AgInSeS in Cc, substitutional N on the S site by HSE06 hybrid DFT => (0/1-) level relative to the valence band maximum 0.43 eV, (0/1-) level's depth below the conduction band minimum 0.79 eV
α-Al2O3, substitutional Cl on the O site neighboring substitutional Zn on the Al site by PBE0 => (2+/1+) level relative to the valence band maximum 0.91 eV, (1+/0) level relative to the valence band maximum 1.17 eV
cubic Dy2O3, substitutional Al on the Dy site, site at 0 0 0, multiplicity 8, Wyckoff letter a by DD-RSH-CAM (remark: further charges may be stable; 4f levels left out) => (4+/3+) level relative to the valence band maximum 1.32 eV, (4+/3+) level's depth below the conduction band minimum 5.59 eV, (3+/2+) level relative to the valence band maximum 1.97 eV, (3+/2+) level's depth below the conduction band minimum 4.94 eV, (2+/0) level relative to the valence band maximum 2.02 eV, (2+/0) level's depth below the conduction band minimum 4.89 eV
Ca2Bi2Se5 in P-3m1, Se self-interstitial by HSE06 hybrid DFT => (2+/0) level relative to the valence band maximum 0.43 eV, (2+/0) level's depth below the conduction band minimum 1.01 eV
O-Zr-Al glass (18.2 at.% Zr and 18.2 at.% Al, balance O), substitutional Pt on the Al site, arithmetic mean over sites by r2SCAN meta-GGA (remark: the same calculation in HSE06 failed its lab check; a learned potential made the glass) => (1+/0) level relative to the valence band maximum 1.57 eV, (0/1-) level relative to the valence band maximum 1.45 eV, (1-/2-) level relative to the valence band maximum 3.26 eV, (2-/3-) level relative to the valence band maximum 2.85 eV, (1+/1-) level relative to the valence band maximum 1.51 eV, (1-/3-) level relative to the valence band maximum 3.05 eV
Ga3AlP4 in I-42m, interstitial Ga by r2SCAN with HSE06 band edges => (1+/0) level relative to the valence band maximum 2.24 eV, (1+/0) level's depth below the conduction band minimum 0.04 eV
Sr2LaGaO5 in Fmmm, substitutional F on the O site, atomic position 8e: 0.25, 0.25, 0 by HSE06 hybrid DFT => (1+/1-) level relative to the valence band maximum 4.12 eV, (1+/1-) level's depth below the conduction band minimum 0.87 eV
CdIn4As4S in R3m, S-on-As antisite, site at 0 0 0.95, multiplicity 3, Wyckoff letter a by HSE06 hybrid DFT => (1+/0) level relative to the valence band maximum 0.47 eV, (1+/0) level's depth below the conduction band minimum 0.00 eV
pseudowollastonite (CaSiO3) in C2/c, substitutional Li on the Ca site, atomic position 4e: 0, 0.66, 0.25 by DD-RSH-CAM (remark: further charges may be stable) => (0/1-) level relative to the valence band maximum 2.73 eV, (0/1-) level's depth below the conduction band minimum 6.21 eV
LaBi3Te6 in P21/m, substitutional F on the Te site, atomic position 2e: 0.97, 0.25, 0.11 by HSE06 hybrid DFT => (1+/1-) level relative to the valence band maximum 0.90 eV, (1+/1-) level's depth below the conduction band minimum 0.23 eV
SrBe2N2 in I4/mcm, substitutional Li on the Sr site by r2SCAN with HSE06 band edges (remark: further charges may be stable) => (0/1-) level relative to the valence band maximum 0.50 eV, (0/1-) level's depth below the conduction band minimum 2.57 eV
NaErS2 in R-3m, Na vacancy by HSE06 hybrid DFT (remark: further charges may be stable; 4f levels left out) => (1+/1-) level relative to the valence band maximum 0.32 eV, (1+/1-) level's depth below the conduction band minimum 2.93 eV